Calculated properties

With PET-OMat-S (machine-learned potential), we obtain for Zn₂SrCs₂Se₃S in Cm a unit-cell volume (Z = 2) of 570.9 Å³. Calculations on thallium(I) carbonate (Tl₂CO₃) in P6₃/mcm with rSCAN yield a unit-cell volume of 198.8 Å³, a number of atoms in the cell of 12 and a volume per atom of 16.57 Å³. With PBE+U, we obtain for Fe₄PrP₁₂ in Im3̄ a unit-cell volume (34 atoms) of 484.8 Å³. Calculations on Ir₂Sb in Fd3̄m with GGA-PBE yield a unit-cell volume of 434.9 Å³ and a number of atoms in the cell of 24. Calculations on W₅Nb₃ in Im3̄m with MACE-MPA-0 (machine-learned potential) yield a unit-cell volume (16 atoms) of 268.3 Å³. Calculations on ordered In₀.₅Al₀.₅P₀.₂₅As₀.₇₅ in Pmm2 with GGA-PBEsol yield a unit-cell volume (8 atoms) of 197.5 Å³ and a volume per atom of 24.69 Å³. With LDA, we obtain for rock-salt gallium nitride a unit-cell volume (Z = 4) of 73.12 Å³ and a volume per atom of 9.140 Å³. With r²SCAN+rVV10, we obtain for PtPb₂I₆ in P2₁/c a unit-cell volume (18 atoms) of 715.1 Å³ and a volume per atom of 39.73 Å³. With r²SCAN, we obtain for CuSr₃BaO₅ in Cmcm a unit-cell volume of 678.8 Å³ and a number of formula units Z of 4. With r²SCAN+U, we obtain for MnTi(PO4)2 in P21/m a unit-cell volume (Z = 2) of 292.3 Å³. Calculations on Ir4HgIn3 in P4/mmm with GGA-PBEsol yield a unit-cell volume of 132.0 Å³, a number of atoms in the cell of 8 and a volume per atom of 16.50 Å³. With r²SCAN, we obtain for NiY₂N in Cmcm a unit-cell volume of 275.2 Å³, a number of formula units Z of 4 and a volume per atom of 17.20 Å³. With r²SCAN, we obtain for Fe5Co2Sn in R-3m a unit-cell volume (hexagonal axes, 24 atoms) of 298.8 Å³. Calculations on HgNa₂Se₂ in I4/mmm with r²SCAN yield a unit-cell volume (10 atoms) of 294.7 Å³. Calculations on Ge₆SiC in R3m with r²SCAN yield a unit-cell volume (hexagonal axes) of 473.1 Å³, a number of formula units Z of 3 and a volume per atom of 19.71 Å³. Calculations on molybdenum(VI) oxide (MoO₃) in P31c with r²SCAN yield a unit-cell volume of 363.8 Å³ and a number of atoms in the cell of 24. With rev-vdW-DF2, we obtain for Sn3GeSe4 in Cm a unit-cell volume of 426.2 Å³, a number of formula units Z of 2 and a volume per atom of 26.64 Å³. With r²SCAN, we obtain for Fe3P in I-4 a unit-cell volume (32 atoms) of 362.6 Å³ and a volume per atom of 11.33 Å³. Calculations on Ti₃CdN₂ in P6₃/mmc with r²SCAN yield a unit-cell volume of 152.3 Å³, a number of formula units Z of 2 and a volume per atom of 12.69 Å³. Calculations on NiIrCoAl in Pmmm with MS-PBEl yield a unit-cell volume (Z = 1) of 49.10 Å³. Calculations on (NH4)2MoCl6 in I4/mmm with r²SCAN+rVV10 yield a unit-cell volume of 471.2 Å³, a number of formula units Z of 2 and a volume per atom of 13.86 Å³. Calculations on ordered Hf₀.₅Ti₀.₅Si₀.₅Ge₀.₅ in Pmma with MACE-MPA-0 (machine-learned potential) (remark: doubtful) yield a unit-cell volume of 134.9 Å³ and a number of atoms in the cell of 8. With r²SCAN, we obtain for AlVO₃ in P2₁/m (remark: not the ground state) a unit-cell volume (10 atoms) of 108.1 Å³. With SevenNet-l3i5 (machine-learned potential), we obtain for Nb₂Li₂O₃S₃ in R3 a unit-cell volume (hexagonal axes) of 457.2 Å³ and a number of atoms in the cell of 30. With r²SCAN, we obtain for Cs₄CI₃ in R3̄m a unit-cell volume (hexagonal axes, Z = 6) of 2330 Å³ and a volume per atom of 48.55 Å³. With r²SCAN, we obtain for GaSr₂GeN in P2₁/m a unit-cell volume of 234.3 Å³ and a number of atoms in the cell of 10. With r²SCAN, we obtain for Sn₃HfO₈ in P4̄2m a unit-cell volume of 135.9 Å³ and a number of atoms in the cell of 12. With LDA, we obtain for cyanospinel potassium zinc cyanide a unit-cell volume of 1791 Å³ and a number of formula units Z of 8. With BEEF-vdW, we obtain for CuAgSb in F4̄3m a unit-cell volume (12 atoms) of 248.1 Å³. With r²SCAN, we obtain for NiZrSi in F4̄3m a unit-cell volume of 194.4 Å³ and a number of formula units Z of 4. Calculations on Y₅CSe₄ in I4/m with r²SCAN yield a unit-cell volume (Z = 2) of 452.2 Å³ and a volume per atom of 22.61 Å³. Calculations on Zn₁₃Ru in C2/m with r²SCAN yield a unit-cell volume of 402.4 Å³ and a number of formula units Z of 2.